Q: What does r2SCAN+rVV10 with HSE06 band edges give for stannite Ag2ZnSnS4(001)/hexagonal WS2(0001)?
A: The VBO (film relative to the substrate) is 0.33 eV and the CBO (film relative to the substrate) is 0.16 eV.

Task: estimate the r2SCAN+rVV10 with HSE06 band edges result for cubic K2O(110)/tetragonal SnO2(110).
Answer: VBO (film relative to the substrate) 2.53 eV and CBO (film relative to the substrate) 2.89 eV

Task: estimate the r2SCAN+rVV10 with HSE06 band edges result for Pmn21 Cu2HgSiS4(010) on P-3m1 ThCu2P2(10-11).
Answer: VBO (film relative to the substrate) -1.07 eV and CBO (film relative to the substrate) 0.23 eV

Task: estimate the r2SCAN+rVV10 with HSE06 band edges result for Pm-3m LaAlO3(110) on P2/c InNbO4(110).
Answer: VBO (film relative to the substrate) -0.27 eV and CBO (film relative to the substrate) -0.27 eV